Calculated properties

Crystal & Symmetry & Theory & Result \\
\hline
cubic GeS$_4$Se$_4$V$_4$ & F$\bar{4}$3m, no. 216 & DFT (r2SCAN) & rms atomic displacement of germanium per Cartesian direction at 298 K 0.079 Å; rms atomic displacement of vanadium per Cartesian direction at 298 K 0.085 Å; rms atomic displacement of selenium per Cartesian direction at 298 K 0.083 Å; rms atomic displacement of sulfur per Cartesian direction at 298 K 0.089 Å \\
trigonal Al$_3$N$_2$Sc$_9$ & P$\bar{3}$m1, no. 164 & DFT (r2SCAN) & rms atomic displacement of scandium per Cartesian direction at 298 K 0.081 Å; rms atomic displacement of aluminum per Cartesian direction at 298 K 0.082 Å; rms atomic displacement of nitrogen per Cartesian direction at 298 K 0.072 Å \\